Compound	Symmetry	System	Theory	Remark	Result
monoclinic TlSr2NbO6	P21/c	-	r2SCAN shifted to the HSE06 gap	-	onset of direct absorption at 1 per μm 4.00 eV; computed onset above band gap 0.48 eV; onset of direct absorption at 10 per μm 4.37 eV; direct absorption at 589 nm 0.00 per μm; efficiency of an ideal solar cell 0.5 μm thick by direct absorption 0.0 %
Sr2Ca4La	P3m1	(11-20) surface, 9.7 Å film	WC	-	density of states within about 0.2 eV of the Fermi level 1.219 states/eV per atom
hexagonal YV6Sn6	P6/mmm	-	r2SCAN	-	states at the Fermi level per eV per atom of its element (Y 4d) 0.15; states at the Fermi level per eV per atom of its element (V 3d) 0.52; states at the Fermi level per eV per atom of its element (Sn 5s) 0.009; states at the Fermi level per eV per atom of its element (Sn 5p) 0.088
La2RuIr3	P63/mmc	-	r2SCAN	-	states at the Fermi level per eV per atom of its element (La 5d) 0.25; states at the Fermi level per eV per atom of its element (La 4f) 0.047; states at the Fermi level per eV per atom of its element (Ru 4d) 0.85; states at the Fermi level per eV per atom of its element (Ir 5d) 0.46
monoclinic Ag2GeF6	P21/c	n-type carriers	HSE06+SOC	-	Seebeck coefficient at 900 K (doping 1e+18 per cm³) -546 μV/K; Seebeck coefficient at 900 K (doping 1e+19 per cm³) -349 μV/K; Seebeck coefficient at 900 K (doping 1e+20 per cm³) -165 μV/K
hexagonal Ga4GeC4	P63mc	-	HSE06	-	volume 12 Å³ per atom
orthorhombic Ba5PuN4F2	Amm2	-	r2SCAN	-	electron effective mass 0.56 electron masses
orthorhombic La2Pd5Pt5	Pmmm	-	r2SCAN	-	reflectance (450 nm) 59 %; reflectance (550 nm) 60 %; reflectance (633 nm) 62 %; reflectance (650 nm) 62 %
monoclinic Na3BiPu2S6	C2/m	-	r2SCAN	-	electrons per atom (filled shells, S 3p) 4.8; band centre from the valence band top (filled shells, S 3p) -2.83 eV
tetragonal ordered Ga0.5Al0.5P	P-4m2	hole transport	HSE06+SOC	-	highest power factor over relaxation time (300 K) 18 ×10¹⁰ W/(m K² s); highest power factor over relaxation time (600 K) 50 ×10¹⁰ W/(m K² s); highest power factor over relaxation time (900 K) 88 ×10¹⁰ W/(m K² s)
Zr2TaPd	P4/mmm	-	r2SCAN	-	formation energy -0.3 eV per atom
α-Ga2O3(0001) contacted by PtCoO2	-	-	r2SCAN with HSE06 band edges	this method failed its lab check	electron barrier 3.11 eV; hole barrier 1.52 eV